Q: What does HSE give for LaBi2O4Br in P4/mmm?
A: The calculated band gap Eg is 2.08 eV.

Q: What does HSE give for Bi2WO6 in P2/c?
A: The calculated band gap Eg is 3.88 eV.

Q: What does optPBE-vdW give for In5GaAs2Sb4 in Cm (+1% biaxial strain in the (010) plane)?
A: The calculated band gap Eg is 0.00 eV.

Task: estimate the HSE result for BaZrTe3 in Pnma.
Answer: calculated band gap Eg 0.31 eV

Task: estimate the HSE result for GaBNSb in P3m1.
Answer: calculated band gap Eg 0.00 eV

Task: estimate the HSE result for Mg2ZrN2 in P-3m1.
Answer: calculated band gap Eg 0.00 eV

Q: What does r²SCAN give for Ca2Pd3Al in R-3m?
A: The calculated band gap Eg is 0.00 eV.

Task: estimate the HSE result for CsScPuBr6 in C2.
Answer: calculated band gap Eg 0.85 eV

Task: estimate the HSE result for LiRa2IO6 in Fm-3m.
Answer: calculated band gap Eg 4.00 eV

Task: estimate the GGA-PBEsol result for Ba4MgAl in P4/mmm.
Answer: calculated band gap Eg 0.00 eV

Task: estimate the r²SCAN result for AgCd2AtO6 in R3.
Answer: calculated band gap Eg 0.00 eV

Q: What does rVV10 give for C12H16Cl2AuN4O2 in P-1 (remark: doubtful: a missing or small moment may come from starting with too little spin, or none)?
A: The calculated band gap Eg is 0.00 eV.